Simulation summary

compound  symmetry  method  total spin moment per formula unit [μB]
TlVF3  P63/mmc, No. 194  r²SCAN+rVV10  0.00
LaTiN2F  Imm2, No. 44  r²SCANh  0.00